compound & space group & theory & M$_{tot}$ [μB per formula unit] \\
\hline
Ra$_{2}$AlCmO$_{5}$ & P2$_{1}$/m & r²SCAN & 0.00 \\